When a substitutional N impurity at the Se site in orthorhombic ordered W0.5Mo0.5Se2 in Cmm2 (4e (0, 0.38, 0.83), under optimal growth conditions for forming this defect) is calculated with r²SCAN+rVV10 with HSE06 band edges, the energy of formation for net charge 0 with the electron chemical potential at the VBM is 1.51 eV and the energy of formation for net charge -1 with the electron chemical potential at the VBM is 1.84 eV. When a substitutional F impurity at the Se site in rhombohedral ordered Mg0.5Zn0.5Se in R3m (Wyckoff position 3a at (0, 0, 0.62), chemical potentials most favourable to the defect) is calculated with r²SCAN+rVV10 with HSE06 band edges (remark: further charges may be stable), the energy of formation for net charge +1 with the electron chemical potential at the VBM is -0.41 eV, the energy of formation for net charge 0 with the electron chemical potential at the VBM is 2.12 eV and the energy of formation for net charge -1 with the electron chemical potential at the VBM is 4.48 eV. We ran r²SCAN+rVV10 with HSE06 band edges on Sr on Au's site in SrAu2S2 in I41/amd (in the growth that favours it most) and found that its energy of formation for net charge +1 with the electron chemical potential at the VBM is 0.32 eV, its energy of formation for net charge 0 with the electron chemical potential at the VBM is 2.10 eV, its energy of formation for net charge -1 with the electron chemical potential at the VBM is 4.34 eV and its energy of formation for net charge -2 with the electron chemical potential at the VBM is 7.00 eV. We ran r²SCAN with HSE06 band edges on a substitutional N impurity at the O site in tetragonal CaGeO3 in I4_1/a (Wyckoff position 16f (0.14, 0.47, 0.56), at the chemical potential limit most favorable to the defect) (remark: further charges may be stable) and found that its energy of formation for net charge 0 with the electron chemical potential at the VBM is 2.93 eV and its energy of formation for net charge -1 with the electron chemical potential at the VBM is 5.18 eV. When a substitutional Li impurity at the Cd site in cubic Cd3BeSe4 in P-43m (Δμ at the growth limit of lowest defect ΔHf) is calculated with r²SCAN+rVV10 with HSE06 band edges (remark: further charges may be stable), the energy of formation for net charge 0 with the electron chemical potential at the VBM is 0.88 eV and the energy of formation for net charge -1 with the electron chemical potential at the VBM is 1.20 eV. We ran r²SCAN with HSE06 band edges on La on Ca's site in Ca2VO4Cl in Pbcm (site 4d at 0.36 0.53 0.25, in the growth that favours it most) (remark: further charges may be stable) and found that its energy of formation for net charge +1 with the electron chemical potential at the VBM is -3.25 eV. When Tl on the Cu site in orthorhombic TlCuThSe3 in Cmcm (Δμ at the growth limit of lowest defect ΔHf) is calculated with r²SCAN+rVV10 with HSE06 band edges (remark: further charges may be stable), the energy of formation for net charge -4 with the electron chemical potential at the VBM is 10.02 eV. We ran r²SCAN+rVV10 with HSE06 band edges on interstitial Y in YAgTe2 in P-421m (in the growth that favours it most) (remark: further charges may be stable) and found that its energy of formation for net charge +3 with the electron chemical potential at the VBM is 0.58 eV, its energy of formation for net charge +2 with the electron chemical potential at the VBM is 1.45 eV and its energy of formation for net charge +1 with the electron chemical potential at the VBM is 2.65 eV. We ran r²SCAN with HSE06 band edges on Co on Mg's site in Mg3ZnO4 in P-43m (in the growth that favours it most) (remark: further charges may be stable) and found that its energy of formation for net charge +2 with the electron chemical potential at the VBM is -2.67 eV, its energy of formation for net charge +1 with the electron chemical potential at the VBM is -2.10 eV and its energy of formation for net charge 0 with the electron chemical potential at the VBM is 0.06 eV. When F on O's site in Ca2LaNbO6 in R3 (site 9b at 0.07 0.67 0.28, in the growth that favours it most) is calculated with r²SCAN with HSE06 band edges (remark: further charges may be stable), the energy of formation for net charge +1 with the electron chemical potential at the VBM is -3.21 eV and the energy of formation for net charge 0 with the electron chemical potential at the VBM is 1.05 eV. We ran r²SCAN with HSE06 band edges on a substitutional F impurity at the O site in monoclinic Ba2LaNbO6 in C2/m (Wyckoff 4i, x = 0.27, y = 0, z = 0.2, growth conditions giving the defect its lowest formation energy) (remark: further charges may be stable) and found that its energy of formation for net charge +1 with the electron chemical potential at the VBM is -3.21 eV and its energy of formation for net charge 0 with the electron chemical potential at the VBM is 1.01 eV. When interstitial H in RhSb2 in P21/c (in the growth that favours it most) is calculated with r²SCAN with HSE06 band edges, the energy of formation for net charge +1 with the electron chemical potential at the VBM is 1.28 eV and the energy of formation for net charge 0 with the electron chemical potential at the VBM is 1.39 eV. We ran r²SCAN with HSE06 band edges on Hf vacancy in Sr2Hf3O8 in C2/m (site 4h at 0 0.26 0.5, in the growth that favours it most) and found that its energy of formation for net charge -2 with the electron chemical potential at the VBM is 9.91 eV, its energy of formation for net charge -3 with the electron chemical potential at the VBM is 12.37 eV and its energy of formation for net charge -4 with the electron chemical potential at the VBM is 14.69 eV. We ran r²SCAN+rVV10 with HSE06 band edges on H at an interstitial site in orthorhombic BaCaZnP2 in Cmc2_1 (Δμ at the growth limit of lowest defect ΔHf) and found that its energy of formation for net charge +1 with the electron chemical potential at the VBM is 0.45 eV and its energy of formation for net charge -1 with the electron chemical potential at the VBM is 2.05 eV. When the Sn vacancy in monoclinic Ag2HgSnTe2S2 in C2 (Δμ at the growth limit of lowest defect ΔHf) is calculated with r²SCAN+rVV10 with HSE06 band edges (remark: further charges may be stable), the energy of formation for net charge +2 with the electron chemical potential at the VBM is 0.68 eV, the energy of formation for net charge +1 with the electron chemical potential at the VBM is 1.25 eV, the energy of formation for net charge 0 with the electron chemical potential at the VBM is 1.79 eV, the energy of formation for net charge -1 with the electron chemical potential at the VBM is 2.46 eV and the energy of formation for net charge -2 with the electron chemical potential at the VBM is 2.88 eV. We ran r²SCAN with HSE06 band edges on the O self-interstitial in tetragonal scheelite LuNbO4 (Δμ at the growth limit of lowest defect ΔHf) and found that its energy of formation for net charge +2 with the electron chemical potential at the VBM is 1.06 eV, its energy of formation for net charge +1 with the electron chemical potential at the VBM is 1.86 eV, its energy of formation for net charge 0 with the electron chemical potential at the VBM is 2.85 eV, its energy of formation for net charge -1 with the electron chemical potential at the VBM is 5.51 eV and its energy of formation for net charge -2 with the electron chemical potential at the VBM is 7.94 eV. We ran r²SCAN with HSE06 band edges on the O vacancy in monoclinic Ba2BiSbO6 in C2/m (Wyckoff 4i, x = 0.27, y = 0, z = 0.21, growth conditions giving the defect its lowest formation energy) and found that its energy of formation for net charge +2 with the electron chemical potential at the VBM is -1.55 eV, its energy of formation for net charge +1 with the electron chemical potential at the VBM is 0.06 eV, its energy of formation for net charge 0 with the electron chemical potential at the VBM is 1.38 eV, its energy of formation for net charge -1 with the electron chemical potential at the VBM is 4.06 eV and its energy of formation for net charge -2 with the electron chemical potential at the VBM is 6.80 eV. When a substitutional vanadium impurity at the Cu site in orthorhombic CuPdSbS3 in P2_12_12_1 (Δμ at the growth limit of lowest defect ΔHf) is calculated with r²SCAN with HSE06 band edges (remark: further charges may be stable), the energy of formation for net charge +2 with the electron chemical potential at the VBM is 0.30 eV, the energy of formation for net charge +1 with the electron chemical potential at the VBM is 1.06 eV and the energy of formation for net charge 0 with the electron chemical potential at the VBM is 2.33 eV. We ran r²SCAN with HSE06 band edges on the Cu vacancy in tetragonal AgCuHgSiSe4 in I-4 (Δμ at the growth limit of lowest defect ΔHf) and found that its energy of formation for net charge 0 with the electron chemical potential at the VBM is 0.71 eV and its energy of formation for net charge -1 with the electron chemical potential at the VBM is 0.75 eV. When a substitutional F impurity at the Te site in pyrite-type MgTe2 (Δμ at the growth limit of lowest defect ΔHf) is calculated with r²SCAN+rVV10 with HSE06 band edges, the energy of formation for net charge -1 with the electron chemical potential at the VBM is 2.70 eV. When a substitutional Al impurity at the Si site in monoclinic SrSi7N10 in Pc (Wyckoff position 2a at (0.1, 0.38, 0.36), chemical potentials most favourable to the defect) is calculated with r²SCAN with HSE06 band edges (remark: further charges may be stable), the energy of formation for net charge 0 with the electron chemical potential at the VBM is 1.77 eV and the energy of formation for net charge -1 with the electron chemical potential at the VBM is 3.06 eV. When F on Se's site in ZnRh2Se4 in Fd-3m (in the growth that favours it most) is calculated with r²SCAN with HSE06 band edges (remark: further charges may be stable), the energy of formation for net charge +1 with the electron chemical potential at the VBM is 0.87 eV and the energy of formation for net charge 0 with the electron chemical potential at the VBM is 1.96 eV. We ran r²SCAN with HSE06 band edges on the O self-interstitial in monoclinic ordered Zr0.5Ti0.5O2 in P2/c (Δμ at the growth limit of lowest defect ΔHf) (remark: further charges may be stable) and found that its energy of formation for net charge +1 with the electron chemical potential at the VBM is 2.05 eV, its energy of formation for net charge 0 with the electron chemical potential at the VBM is 2.97 eV, its energy of formation for net charge -1 with the electron chemical potential at the VBM is 5.65 eV and its energy of formation for net charge -2 with the electron chemical potential at the VBM is 7.61 eV. When the Ge vacancy in monoclinic ordered Ge0.3125Si0.6875 in Cm (Wyckoff position 2a at (0.87, 0, 0.06), chemical potentials most favourable to the defect) is calculated with r²SCAN with HSE06 band edges, the energy of formation for net charge +2 with the electron chemical potential at the VBM is 4.00 eV, the energy of formation for net charge +1 with the electron chemical potential at the VBM is 3.49 eV, the energy of formation for net charge 0 with the electron chemical potential at the VBM is 3.24 eV, the energy of formation for net charge -1 with the electron chemical potential at the VBM is 3.80 eV, the energy of formation for net charge -2 with the electron chemical potential at the VBM is 4.73 eV and the energy of formation for net charge -3 with the electron chemical potential at the VBM is 6.20 eV.